DFT results

Br2 Pd2 Se1 (I4_1/amd) by r2SCAN+rVV10 shifted to the HSE06 gap => theoretical onset above band gap 0.53 eV, onset of direct absorption at 10 per μm 2.17 eV, efficiency of an ideal solar cell 0.5 μm thick by direct absorption 15.0 %
Cs1 Ga1 Sb2 (C2/c) by r2SCAN+rVV10 shifted to the HSE06 gap => theoretical onset above band gap 0.27 eV, onset of direct absorption at 10 per μm 1.80 eV, direct absorption at 589 nm 8.3 per μm, efficiency of an ideal solar cell 0.5 μm thick by direct absorption 19.2 %
Bi2 Cs2 S6 Sn1 (C2/m) by r2SCAN+rVV10 shifted to the HSE06 gap => theoretical onset above band gap 0.30 eV, onset of direct absorption at 10 per μm 3.19 eV, direct absorption at 589 nm 0.00 per μm, efficiency of an ideal solar cell 0.5 μm thick by direct absorption 12.7 %
Ba1 Cs2 O12 Pu3 (P-1) by r2SCAN shifted to the HSE06 gap => theoretical onset above band gap 0.06 eV, onset of direct absorption at 10 per μm 3.56 eV, direct absorption at 589 nm 0.00 per μm, efficiency of an ideal solar cell 0.5 μm thick by direct absorption 7.5 %
Al1 Cd2 Li1 Te4 (I-4) by r2SCAN+rVV10 shifted to the HSE06 gap => theoretical onset above band gap 0.05 eV, onset of direct absorption at 10 per μm 3.26 eV, direct absorption at 589 nm 0.00 per μm, efficiency of an ideal solar cell 0.5 μm thick by direct absorption 13.6 %
Co3 Fr1 O6 (C2/m) by r2SCAN+U shifted to the HSE06 gap => theoretical onset above band gap 0.08 eV, onset of direct absorption at 10 per μm 2.86 eV, direct absorption at 589 nm 0.00 per μm, efficiency of an ideal solar cell 0.5 μm thick by direct absorption 8.2 %
At4 Cd1 Hg1 (P-4m2) by r2SCAN shifted to the HSE06 gap + spin-orbit coupling => theoretical onset above band gap 0.10 eV, onset of direct absorption at 10 per μm 1.81 eV, direct absorption at 589 nm 15 per μm, efficiency of an ideal solar cell 0.5 μm thick by direct absorption 22.2 %
Tl2NiGeO6 (C2/m) by r2SCAN+U shifted to the HSE06 gap => theoretical onset above band gap 0.62 eV, onset of direct absorption at 10 per μm 2.94 eV, direct absorption at 589 nm 1.2 per μm, efficiency of an ideal solar cell 0.5 μm thick by direct absorption 16.4 %